AsNS2F6 in C2/m, external pressure of 2 GPa by HSE06+D3 -> longest distance from As to its first shell of neighbours 1.741 Å, change in volume -10.26 %